[DFT-r2SCAN] ScRuSb2 (P4/nmm): interband imaginary permittivity ε″ at 3 eV = 13, interband imaginary permittivity ε″ at 5 eV = 8.2
[the study of doping limits (r²SCAN+rVV10, against HSE06's band edges)] Sm2O2Te (I4/mmm): p-type pinning energy relative to the VBM = -0.48 eV